DFT results

YMnRh2 (Fm-3m)
functional: r²SCAN
computed band gap: 0.00 eV